{"compound": "trigonal Pd4SbTe7", "space_group": "P3m1", "method": "PET-MAD, harmonic (on a structure that the potential relaxed and DFT didn't)", "ω_upper/ω_lower of the lowest phonon gap (MLIP, 1 if none)": 1.14, "MLIP zero-point energy E_ZPE [meV/atom]": 21.1, "harmonic lattice entropy at 298 K from ML force field phonons [J/(mol K)]": 515, "harmonic heat capacity at 298 K by a learned potential [J/(mol K)]": 290}
{"compound": "trigonal palladium ditelluride (PdTe2)", "space_group": "P-3m1", "system": "under an applied pressure of 0.5 GPa", "measured": "PdTe2 (Cd(OH)2 (C6) type, P-3m1) at ambient pressure: linear thermal expansion coefficient 12 10⁻⁶/K (along a, 293 to 847 K, high-temperature X-ray diffraction); PdTe2 (P-3m1) at ambient pressure: heat capacity 18.31 cal/(mol K) (298 K), standard entropy 30.25 cal/(mol K) (298 K)", "method": "PBEsol", "softest optical mode frequency at q = 0 (negative if unstable) [1/cm]": 81.69, "average linear CTE at room temperature [ppm/K]": 12.10, "overall Grueneisen parameter (T = 300 K)": 1.502, "Cp (300 K) [J/(mol K)]": 74.73, "third-law entropy at 298.15 K [J/(mol K)]": 124.26}
{"compound": "tetragonal Y2Au2Cd", "space_group": "P4/mbm", "method": "PBEsol, quasi-harmonic to first order, at constant pressure, with the electrons' part, if any", "constant-pressure heat capacity at room temperature calculated with PBEsol [J/(mol K)]": 127.5}
{"compound": "trigonal Li3PrSb2", "space_group": "P-3m1", "method": "PBEsol, harmonic, at constant volume", "PBEsol harmonic phonon heat capacity CV at 298 K [J/(mol K)]": 135.6}
{"compound": "tetragonal ordered Sr0.5Ca0.5Tl8", "space_group": "P4/mmm", "method": "PBEsol, quasi-harmonic to first order, at constant pressure, with the electrons' part, if any", "constant-pressure heat capacity at room temperature calculated with PBEsol [J/(mol K)]": 241.2}
{"compound": "Cu3InGa2O6", "space_group": "C2/m", "method": "PBEsol", "average linear CTE at room temperature [ppm/K]": 5.848, "overall Grueneisen parameter (T = 300 K)": 0.922, "Cp (300 K) [J/(mol K)]": 237.7, "third-law entropy at 298.15 K [J/(mol K)]": 266.3}
{"compound": "tetragonal KMgP", "space_group": "P4/nmm", "method": "PET-OMAD-S (machine-learned potential)", "average linear CTE at room temperature [ppm/K]": 22.35, "overall Grueneisen parameter (T = 300 K)": 1.285, "Cp (300 K) [J/(mol K)]": 71.10, "third-law entropy at 298.15 K [J/(mol K)]": 94.17}
{"compound": "NaMgAs", "space_group": "P4/nmm", "system": "temperature: 300", "method": "self-consistent phonons (a learned potential corrected by PBEsol, on DFT's structure as the potential relaxed it when warm)", "lattice vibrational contribution to the free energy at room temperature within SCPH on a PBEsol-corrected potential [meV/atom]": -23.8, "vibrational entropy at 300 K by SCPH in a potential corrected to PBEsol [J/(mol K)]": 102.3, "SCPH phonon stabilisation temperature with an interatomic potential corrected to PBEsol [K]": 0.0}